Computed values

| Formula | Space group | Theory | Result |
|---|---|---|---|
| Heusler HfPd2Sn | Fm-3m | DFT-PBEsol | unit cell volume 276.6 Å³; number of atoms in the cell 16; volume per atom 17.29 Å³ |
| LaAuOS | No. 67 | DFT-HSE06 | unit cell volume 313.0 Å³; number of formula units Z 4 |
| Li2TiI6 | R-3 | DFT (LDA) | unit cell volume (hexagonal axes) 796.1 Å³; number of formula units Z 3; volume per atom 29.48 Å³ |
| TlSbO3 | No. 227 | DFT-r2SCAN | unit cell volume (Z = 16) 1198 Å³; volume per atom 14.97 Å³ |
| LiPdAl2 | Fm-3m | DFT-PBE | unit cell volume (16 atoms) 227.5 Å³ |
| In2AlN2Sb | No. 44 | PET-OMat-S (machine-learned potential) | unit cell volume (12 atoms) 235.1 Å³; volume per atom 19.59 Å³ |
| Al3GaS4Se2 | No. 8 | vdW-DF3-opt1 | unit cell volume (20 atoms) 478.2 Å³ |
| Ti2RhPtCuAgAl2 | No. 82 | r2SCAN+SOC | unit cell volume (Z = 4) 470.7 Å³ |
| FeAsO3 | No. 62 | r2SCAN+U | unit cell volume (20 atoms) 218.4 Å³ |
| In5GaAl2O12 | P1 | DFT-HSE06 | unit cell volume 228.1 Å³; number of formula units Z 1 |
| HgZnSe2 | R3m | DFT-PBE | unit cell volume (hexagonal axes) 323.6 Å³; number of atoms in the cell 12 |
| chalcopyrite ZnSiAs2 | I-42d | PBE+D3 | unit cell volume 346.1 Å³; number of atoms in the cell 16 |